r2SCAN+rVV10 gives Cs3Sn2I9 (P3m1) a unit cell volume of 616.0 Å³ and a number of formula units Z of 1.
MACE-MPA-0 (machine-learned potential) gives La3AgSnS7 (No. 173) a unit cell volume (24 atoms) of 579.0 Å³.